Simulation summary

When Cu2HgSnS4 (I-42m) is calculated with DFT-r2SCAN, the EFG V_zz (Cu) is -0.49 ×10²¹ V/m², the η of the EFG at Cu is 0.00, the Cu quadrupolar coupling magnitude is 2.63 MHz, the position of the highest-frequency peak in the copper NQR spectrum is 1.31 MHz, the EFG V_zz (Sn) is -2.85 ×10²¹ V/m² and the η of the EFG at Sn is 0.00. We ran DFT-r2SCAN on La2Cu2Zn15 (R-3m, #166) and found that its EFG V_zz (La) is -2.05 ×10²¹ V/m², its η of the EFG at La is 0.00, its La quadrupolar coupling magnitude is 10.2 MHz, its position of the highest-frequency peak in the lanthanum NQR spectrum is 2.19 MHz, its EFG V_zz (Cu) is -1.35 ×10²¹ V/m² and its η of the EFG at Cu is 0.00. When La6Ru2PtCl3 (C2/m, #12) is calculated with r²SCAN+rVV10, the EFG V_zz (Ru) is -6.72 ×10²¹ V/m², the η of the EFG at Ru is 0.01, the Ru quadrupolar coupling magnitude is 74.7 MHz and the position of the highest-frequency peak in the ruthenium NQR spectrum is 22.4 MHz. We ran r²SCAN+rVV10 on C10H10Cl2N2O4 (P2_1/c, #14) and found that its EFG V_zz (N) is -7.49 ×10²¹ V/m², its η of the EFG at N is 0.34, its N quadrupolar coupling magnitude is 3.70 MHz, its position of the highest-frequency peak in the nitrogen NQR spectrum is 3.09 MHz, its EFG V_zz (Cl) is 34.8 ×10²¹ V/m² and its η of the EFG at Cl is 0.06. We ran r²SCAN+rVV10 on dilithium 4,4'-biphenyldicarboxylate (C14H8Li2O4) and found that its EFG V_zz (Li) is -0.122 ×10²¹ V/m², its η of the EFG at Li is 0.38, its Li quadrupolar coupling magnitude is 0.118 MHz and its position of the highest-frequency peak in the lithium NQR spectrum is 0.060 MHz. We ran r²SCAN+rVV10 on scheelite-type NH4ReO4 and found that its EFG V_zz (O) is 3.08 ×10²¹ V/m², its η of the EFG at O is 0.18, its O quadrupolar coupling magnitude is 1.91 MHz and its position of the highest-frequency peak in the oxygen NQR spectrum is 0.568 MHz. We ran DFT-r2SCAN on BaAg2GeF8 (P2/m, #10) and found that its EFG V_zz (Ge) is 2.34 ×10²¹ V/m², its η of the EFG at Ge is 0.62, its Ge quadrupolar coupling magnitude is 11.1 MHz and its position of the highest-frequency peak in the germanium NQR spectrum is 1.79 MHz. When C12H12Cl2N2Pt (C2/c, #15) is calculated with r²SCAN+rVV10, the EFG V_zz (N) is -2.95 ×10²¹ V/m², the η of the EFG at N is 0.30, the N quadrupolar coupling magnitude is 1.46 MHz, the position of the highest-frequency peak in the nitrogen NQR spectrum is 1.20 MHz, the EFG V_zz (Cl) is 20.0 ×10²¹ V/m² and the η of the EFG at Cl is 0.14. When Tl3LaNp2Te6 (C2/m) is calculated with r²SCAN+rVV10, the EFG V_zz (La) is 1.67 ×10²¹ V/m², the η of the EFG at La is 0.23, the La quadrupolar coupling magnitude is 8.32 MHz and the position of the highest-frequency peak in the lanthanum NQR spectrum is 1.77 MHz. We ran DFT-r2SCAN on La2RhIrSn4 (Amm2, #38) and found that its EFG V_zz (Rh) is -1.51 ×10²¹ V/m² and its η of the EFG at Rh is 0.31. We ran DFT-r2SCAN on Sr5VN5 (Pbcm, #57) and found that its EFG V_zz (V) is -2.63 ×10²¹ V/m², its η of the EFG at V is 0.31, its V quadrupolar coupling magnitude is 3.30 MHz and its position of the highest-frequency peak in the vanadium NQR spectrum is 0.701 MHz. We ran r²SCAN+U on Na2CaMnAl2(PO4)2(OH)2F4 (P-1, #2) and found that its EFG V_zz (Na) is 1.03 ×10²¹ V/m², its η of the EFG at Na is 0.15, its Na quadrupolar coupling magnitude is 2.59 MHz, its position of the highest-frequency peak in the sodium NQR spectrum is 1.30 MHz, its EFG V_zz (Ca) is 2.11 ×10²¹ V/m² and its η of the EFG at Ca is 0.89. When La2Au3Zn4Sn (P-4m2) is calculated with DFT-r2SCAN, the EFG V_zz (La) is 6.06 ×10²¹ V/m², the η of the EFG at La is 0.39, the La quadrupolar coupling magnitude is 30.2 MHz, the position of the highest-frequency peak in the lanthanum NQR spectrum is 6.37 MHz, the EFG V_zz (Sn) is -17.3 ×10²¹ V/m² and the η of the EFG at Sn is 0.00. When cubic perovskite BaNbO3 is calculated with DFT-r2SCAN, the EFG V_zz (Ba) is 0.00 ×10²¹ V/m², the EFG V_zz (Nb) is 0.00 ×10²¹ V/m², the EFG V_zz (O) is 0.81 ×10²¹ V/m², the η of the EFG at O is 0.00, the O quadrupolar coupling magnitude is 0.502 MHz and the position of the highest-frequency peak in the oxygen NQR spectrum is 0.151 MHz. When YMg9Pd2 (I4_1/amd, #141) is calculated with DFT-r2SCAN, the EFG V_zz (Y) is -1.55 ×10²¹ V/m², the η of the EFG at Y is 0.00, the EFG V_zz (Pd) is -1.84 ×10²¹ V/m², the η of the EFG at Pd is 0.77, the Pd quadrupolar coupling magnitude is 29.3 MHz and the position of the highest-frequency peak in the palladium NQR spectrum is 8.06 MHz. When HgTi(AsO4)2 (C2/m, #12) is calculated with DFT-r2SCAN, the EFG V_zz (Ti) is -2.82 ×10²¹ V/m², the η of the EFG at Ti is 0.72, the Ti quadrupolar coupling magnitude is 16.8 MHz, the position of the highest-frequency peak in the titanium NQR spectrum is 3.41 MHz, the EFG V_zz (As) is 1.97 ×10²¹ V/m² and the η of the EFG at As is 0.59.